DFT results

| crystal | symmetry | method | result |
|---|---|---|---|
| PtNaTeO6 | P-31c | r²SCAN | magnetization 0.099 T; spin polarization at the Fermi level -100 % |
| Fe3Ti | P4/mmm | r²SCAN | magnetization 1.28 T; spin polarization at the Fermi level -52 % |
| TiMn7Ca7SrO21 | P1 | r²SCAN+U | magnetization 0.50 T; spin polarization at the Fermi level 100 % |
| Hf5FeSb2 | I4/mcm | r²SCAN | magnetization 0.18 T; spin polarization at the Fermi level 15 % |
| potassium hexafluorotechnetate(IV) (K2TcF6) | P42/mnm | r²SCAN | magnetization 0.21 T |
| In2FeSc6 | P-62m | r²SCAN | magnetization 0.065 T; spin polarization at the Fermi level 44 % |
| Co4EuCeSi4 | P4/mmm | r²SCAN | magnetization 0.43 T; spin polarization at the Fermi level -50 % |
| Pt2La7Te2 | Imm2 | r²SCAN | magnetization 0.002 T; spin polarization at the Fermi level 0.0 % |
| CoK2Br2Cl4 | C2/m | r²SCAN+U+rVV10 | magnetization 0.052 T; spin polarization at the Fermi level 63 % |
| Pt2Ni6Ge | C2/m | r²SCAN | magnetization 0.41 T; spin polarization at the Fermi level -57 % |
| ZnCo4Fe3 | P4/mmm | r²SCAN | magnetization 1.88 T; spin polarization at the Fermi level -52 % |
| C10H26Co3N4O20P4 | P-1 | r²SCAN+U+rVV10 | magnetization 0.060 T |
| Co2Rb3Br8 | R-3m | r²SCAN+U+rVV10 | magnetization 0.13 T; spin polarization at the Fermi level 94 % |
| PuCuTlSe3 | Cmcm | r²SCAN+rVV10 | magnetization 0.30 T |
| La7As5P | Cmcm | r²SCAN+rVV10 | magnetization 0.026 T; spin polarization at the Fermi level 7 % |
| VCuSrSe3 | P21/m | r²SCAN | magnetization 0.18 T; spin polarization at the Fermi level 100 % |
| ScRu5Ga4 | P4/mmm | r²SCAN | magnetization 0.048 T; spin polarization at the Fermi level -8 % |
| PtV3O9 | C2/c | r²SCAN | magnetization 0.057 T; spin polarization at the Fermi level 55 % |
| SnTi4Te8 | R-3m | r²SCAN+rVV10 | magnetization 0.064 T; spin polarization at the Fermi level 87 % |
| K3BaPu2O9 | Cm | r²SCAN | magnetization 0.046 T |
| AlZnIr2Fe2Ti2 | P-4m2 | r²SCAN | magnetization 0.14 T; spin polarization at the Fermi level 7 % |
| NbMgEu2O6 | P21/c | r²SCAN | magnetization 1.23 T; spin polarization at the Fermi level 100 % |
| GaCoMg | Imma | r²SCAN | magnetization 0.37 T; spin polarization at the Fermi level -32 % |
| HgVSeS | R3m | r²SCAN+rVV10 | magnetization 0.13 T; spin polarization at the Fermi level -61 % |